Computed values

compound	space group	theory	remark	net magnetic moment [μB per formula unit]
C2H3CuO2	P21/m, #11	r2SCAN+rVV10	-	0.00
U4Tc7Si6	Im-3m, #229	r2SCAN	-	2.76
SbNiF6	R-3, #148	SCAN	another spin order may be lower	1.08
CaAgCuCl4	Cm, #8	r2SCAN	-	0.00